crystal; space group; system; theory; result
Ni2SbTe2; P63/mmc, no. 194; Sb–Te exchange defect, charge: 0; r²SCAN+rVV10; total energy change on exchanging the positions of two nearby atoms 0.76 eV
GeTe2; I4/mcm; -; DFT-PBEsol; mean atomic volume 26.7 Å³ per atom